First-principles data

Q: What does HSE06 + SOC give for Ba2ZrTaS6 in P2_1/c?
A: The intrinsic Seebeck coefficient along the direction of highest electrical conductivity at room temperature is -9 uV/K, the intrinsic Seebeck coefficient along the direction of highest electrical conductivity at 600 K is -17 uV/K, the intrinsic Seebeck coefficient along the direction of highest electrical conductivity at 900 K is -25 uV/K, the zero-doping Seebeck coefficient at room temperature in the second most conductive principal direction is -10 uV/K, the zero-doping Seebeck coefficient at 600 K in the second most conductive principal direction is -19 uV/K and the zero-doping Seebeck coefficient at 900 K in the second most conductive principal direction is -28 uV/K.

Q: What does r2SCAN + SOC give for BiSnBS4 in P2_1?
A: The intrinsic Seebeck coefficient along the direction of highest electrical conductivity at 900 K is 679 uV/K, the zero-doping Seebeck coefficient at 900 K in the second most conductive principal direction is -336 uV/K and the 900 K undoped thermopower along the axis of third-highest σ is -372 uV/K.

Q: What does r2SCAN + SOC give for CuInHfS4 in Imma (remark: The undoped crystal's own electrons and holes change the coefficient by 10 μV/K or more up to 10¹⁸ per cm³ at 600 K and up to 10¹⁹ at 900 K, and the second set's often at heavier doping and lower temperature too. Those values, of which some even have their sign reversed, hang on the gap, and on giving electrons and holes the same relaxation time. r2SCAN usually makes a gap too narrow. HSE06 gives these bands a gap of 1.29 eV)?
A: The Seebeck coefficient at zero doping and T = 300 K is -382 uV/K, the Seebeck coefficient at zero doping and T = 600 K is -204 uV/K and the Seebeck coefficient at zero doping and T = 900 K is -160 uV/K.

Task: estimate the r2SCAN + SOC result for GaAl4Sb5 in Imm2 (remark: The undoped crystal's own electrons and holes change the coefficient by 10 μV/K or more up to 10¹⁸ per cm³ at 900 K, and the second set's often at heavier doping and lower temperature too. Those values hang on the gap, and on giving electrons and holes the same relaxation time. r2SCAN usually makes a gap too narrow. HSE06 gives these bands a gap of 1.38 eV).
Answer: intrinsic Seebeck coefficient along the a axis at 600 K -381 uV/K, intrinsic Seebeck coefficient along the a axis at 900 K -256 uV/K, intrinsic b-axis thermopower at 600 K 85 uV/K, intrinsic Seebeck coefficient along the c axis at 600 K -142 uV/K and intrinsic Seebeck coefficient along the c axis at 900 K -74 uV/K

Q: What does r2SCAN + SOC give for Ba2TeSe3 in Immm (remark: The undoped crystal's own electrons and holes change the coefficient by 10 μV/K or more up to 10²¹ per cm³ at 300 K, up to 10²¹ at 600 K and up to 10²¹ at 900 K, and the second set's often at heavier doping and lower temperature too. Those values, of which some even have their sign reversed, hang on the overlap, and on giving electrons and holes the same relaxation time. r2SCAN can close a real gap. HSE06 gives these bands no gap)?
A: The intrinsic Seebeck coefficient along the a axis at room temperature is 16 uV/K, the intrinsic Seebeck coefficient along the a axis at 600 K is 32 uV/K, the intrinsic Seebeck coefficient along the a axis at 900 K is 48 uV/K, the intrinsic b-axis thermopower at 600 K is -4 uV/K and the intrinsic b-axis thermopower at 900 K is -7 uV/K.

Task: estimate the HSE06 + SOC result for MgCdSi2As4 in I-4.
Answer: intrinsic Seebeck coefficient along the a axis at 900 K -412 uV/K

Task: estimate the r2SCAN + SOC result for Cu2ZnSnTe2Se2 in C2 (remark: The undoped crystal's own electrons and holes change the coefficient by 10 μV/K or more up to 10¹⁹ per cm³ at 300 K, up to 10²⁰ at 600 K and up to 10²⁰ at 900 K, and the second set's often at heavier doping and lower temperature too. Those values, of which some even have their sign reversed, hang on the gap, and on giving electrons and holes the same relaxation time. r2SCAN usually makes a gap too narrow. HSE06 gives these bands a gap of 0.50 eV).
Answer: Seebeck coefficient at zero doping and T = 300 K -96 uV/K, Seebeck coefficient at zero doping and T = 600 K -73 uV/K and Seebeck coefficient at zero doping and T = 900 K -50 uV/K

Task: estimate the HSE06 + SOC result for Ag2HgSnSeS3 in Cm.
Answer: Seebeck coefficient at zero doping and T = 600 K -474 uV/K and Seebeck coefficient at zero doping and T = 900 K -317 uV/K